First-principles data

Calculations on Tl₂MnTe₂ [Ibam, No. 72] with r2SCAN yield a mean-field ordering temperature of 473 K, a TCW of -595 K, a magnon energy bandwidth of 49 meV and a spin-wave velocity vsw (maximum) of 25 km s⁻¹.
Calculations on W₂MnB₂ [P4/mbm, No. 127] (double counting: fixed, kelvin: 600) with PBEsol+DMFT at 600 K with a fixed double counting, paramagnetic yield a DMFT spectral gap in the paramagnetic state of 0.0 eV, a long-lived local magnetic moment (DMFT) of 1.90 μ_B and a DMFT instantaneous local magnetic moment of 2.53 μ_B.
Calculations on ScNiPtAl [F4̄3m, No. 216] with r2SCAN yield a Ni spin moment magnitude (with SOC) of 0.46 μ_B.
Calculations on the AlSb0.0625As0.9375/Al0.625In0.375As heterojunction (substrate: AlSb0.0625As0.9375(001)) with HSE06+SOC yield an Ec(In₀.₃₇₅Al₀.₆₂₅As) - Ec(AlAs₀.₉₃₇₅Sb₀.₀₆₂₅) of 0.125 eV, an Ev(AlAs₀.₉₃₇₅Sb₀.₀₆₂₅) - Ev(In₀.₃₇₅Al₀.₆₂₅As) of -0.195 eV, a theoretical band gap Eg of AlSb0.0625As0.9375 of 1.86 eV and a theoretical band gap Eg of Al0.625In0.375As of 1.78 eV.